Formula & Space group & Case & Theory & Result \\
\hline
Na2PtSe2 & Cmc21 & at 300 K & r2SCAN & phononic part of the thermal conductivity for heat flow along the crystallographic a axis 4.3 W/mK; b-direction phonon thermal conductivity k_ph 0.82 W/mK; lattice part of the thermal conductivity along c 0.68 W/mK \\
Gd2AlGe2 & C2/c & (100) facet, Gd termination above Ge & r2SCAN & surface relaxation Δz of the outer Gd atoms (relative to the slab center, outward positive) -0.03 angstrom \\